Computed values

Crystal; Symmetry; Theory; Result
anti-La2O3-type Mg3Sb2; -; BLYP+D3(BJ); "cell volume V 124.9 Å³; number of formula units Z 1"
GeS3; C2; r2SCAN+rVV10; "cell volume V 780.2 Å³; number of atoms in the cell 32"
La2Cu5Au; Amm2; PBEsol; "cell volume V 301.3 Å³; number of atoms in the cell 16"
orthorhombic TiZrSi2; #59; RPBE; "cell volume V 136.3 Å³; number of formula units Z 2"